Simulation summary

Cu8In2Sb (C2/m) was studied in SG4, where its density of states within about 0.4 eV of the Fermi energy equals 0.261 states/eV per atom.
Within DFT-r2SCAN, orthorhombic Li2SrAsH (Cmcm) is found to have a calculated energy band gap of 1.6 eV.
P-421c Pd4Se(001) on P63/mmc Ti2GaC(0001) was studied in r²SCAN+rVV10, where its W_sep equals 5.07 J m⁻², its shortest interatomic distance across the interface equals 2.56 Å and its ΔΦ (Pd4Se relative to Ti2GaC) equals -0.0826 eV.
Within DFT-r2SCAN, monoclinic RhCu5 (C2/m) is found to have an absorption cross section per unit volume of a small sphere in water from 400 to 700 nm of 16 μm²/μm³ and an absorption cross section per unit volume of a small sphere in water from 700 to 1350 nm of 3.9 μm²/μm³.
LaNiPdSb2 (P4/nmm) was studied in DFT-r2SCAN, where its DOS at the Fermi level (SOC included) equals 0.34 per eV per atom.
monoclinic W3MoAl (C2/m) was studied in DFT-r2SCAN, where its Im ε_inter at ħω = 3 eV equals 24 and its Im ε_inter at ħω = 5 eV equals 19.
Within r²SCAN+U+rVV10, trigonal Rb3Cd2MnBr9 (P-3m1) is found to have an atomic volume of 32 Å^3/atom.
tetragonal RbKAl2Sn2 (P4mm) was studied in DFT-HSE06, where its calculated energy gap including spin-orbit interaction equals 0.00 eV.
tetragonal Hf2Co2Pt (P4/mbm) was studied in DFT-r2SCAN, where its magnitude of the Co quadrupole coupling constant equals 38.7 MHz and its highest Co NQR frequency equals 8.30 MHz.
cubic Cu3Fe4CmO12 (Im-3) was studied in r²SCAN+U, where its formation enthalpy equals -1.5 eV atom⁻¹.
P2OS2 (Cmc21) was studied in r²SCAN+D3(BJ), where its calculated lowest direct band-gap energy E_dir equals 1.529 eV.
Within r²SCAN+rVV10, Y4GaPTe2 (P2/m) is found to have a ρλ product along the least favorable axis of 63.7 ×10⁻¹⁶ Ω m².
orthorhombic Sr2LaAu3 (Cmmm) was studied in DFT-r2SCAN, where its C11 equals 80.3 GPa, its C12 equals 35.2 GPa, its C13 equals 33.4 GPa, its C22 equals 77.2 GPa, its C23 equals 33.0 GPa and its C33 equals 82.8 GPa.
Within DFT-r2SCAN, MnPt5 (Cmmm) is found to have a Vzz(Mn) of 1.02 ×10²¹ V/m², an EFG asymmetry parameter η at the Mn site of 0.06, a magnitude of the Mn quadrupole coupling constant of 8.16 MHz and a highest Mn NQR frequency of 2.45 MHz.
Within r²SCAN+rVV10 with HSE06 band edges, single-layer WSSe (S side down) supported on HfN(100) (remark: this method failed a lab check: a barrier's change between two contacts, against spectra) is found to have a Schottky barrier Φn of 0.412 eV and a Schottky barrier Φp of 1.518 eV.
trigonal ScZrSnC (P-3m1) was studied in DFT-r2SCAN, where its ρc (phonon-limited, 300 K) equals 148.3 μΩ-cm.
Within DFT-r2SCAN, hexagonal ScAgGe (P-62m) is found to have a mean on-site interatomic force constant (IFC) for Sc of 95 N/m, a mean on-site interatomic force constant (IFC) for Ag of 91 N/m and a mean on-site interatomic force constant (IFC) for Ge of 131 N/m.
triclinic TlAg2MoCl8 (P-1) was studied in r²SCAN+U+rVV10, where its critical temperature for antiferromagnetic order equals 9.2 K, its T_ord (mean field) equals 14 K, its Curie-Weiss temperature θCW equals -11 K, its bandwidth of spin-wave excitations equals 2.7 meV, its maximum magnon propagation speed equals 1.8 km/s and its smallest spin wave velocity equals 0.65 km/s.
Within DFT-r2SCAN, CoPt2Zn (Pmmm) is found to have a magnitude of the Co spin magnetic moment with spin-orbit coupling of 2.19 μ_B, a magnitude of the Pt spin magnetic moment with spin-orbit coupling of 0.20 μ_B and a net spin magnetisation including spin-orbit coupling of 2.47 μB per formula unit.
Within r²SCAN+SOC, hexagonal BaAgP (P63/mmc) is found to have a formation enthalpy of -0.9 eV atom⁻¹.
Within DFT-PBEsol, Ba2Ni2CuN2 (C2/c) is found to have a magnetic moment per atom of 0.0 μB/atom.
tetragonal ZrCo2GaAl4(116) surface (I4/mmm) was studied in DFT-r2SCAN, where its γ_surf equals 1.9 J m⁻².
Within DFT-r2SCAN, triclinic copper tungstate (P-1) (at T = 300 K) is found to have a cubic-to-harmonic force ratio in percent at classical thermal displacements of 14, a 100 × τ_4ph⁻¹/τ_total⁻¹ for heat-carrying modes of 12 and a coherences' conductivity κC as a percentage of total lattice thermal conductivity of 4.
Within DFT-r2SCAN, Rh3Pd2Pt4 (C2/m) is found to have a Curie temp. of 501 K, a T_ord (mean field) of 669 K, a Curie-Weiss temperature θCW of 582 K and a bandwidth of spin-wave excitations of 978 meV.
monoclinic RbSrTiBr6 (Cc) was studied in DFT-HSE06, where its calculated energy band gap equals 2.6 eV.
monoclinic Hg(PF6)Cl (C2) was studied in r²SCAN+rVV10 shifted to the HSE06 gap, where its n∞ equals 1.66, its optical permittivity ε_opt equals 2.76, its refractive index at a wavelength of 589 nm equals 1.70, its optical anisotropy Δn in the long-wavelength limit equals 0.335, its birefringence (λ = 589 nm) equals 0.393 and its Abbe number Vd equals 24.
orthorhombic La2MgZnTe5 (Cmc21) was studied in r²SCAN+rVV10, where its electron effective mass along [100] equals 0.50 m_e, its me* along c equals 1.9 m_e and its effective mass of electrons along the crystallographic b axis equals 2.0 m_e.
The (101) surface of CuZn2GaS4 (I-42m) (ending in half a plane of Cu over S) was studied in DFT-r2SCAN, where its mean of the two principal surface stresses (tension positive) equals -0.3 N/m.
Within DFT-r2SCAN, a configurationally random alloy of Nb0.233Ta0.767C (Fm-3m) is found to have a ΔE_mix of -3.2 meV/atom, an alloy interaction parameter of -0.036 eV per shared site, a mass density of 12.85 g cm⁻³ and a relative excess volume V^E/V_Vegard of 0.0 %.
tetragonal Co4PtNi4 (I4/mmm) was studied in DFT-PBEsol, where its atomic volume equals 11 Å^3/atom.
monoclinic Zn2HfF8 (C2/m) was studied in r²SCAN + spin-orbit coupling, where its hole-band spin splitting equals 0.00 meV, its α (VB spin splitting) equals 0.00 eV Å, its magnitude of the conduction-band spin splitting equals 0.00 meV and its spin-splitting parameter α of the conduction band equals 0.00 eV Å.
Within DFT-r2SCAN, tetragonal Sc5MgAg4 (P4/mmm) is found to have a hyperbolic spectral bandwidth Δ(ħω) of 0.00 eV and an average interband ε₂ between 800 and 2500 nm of 18.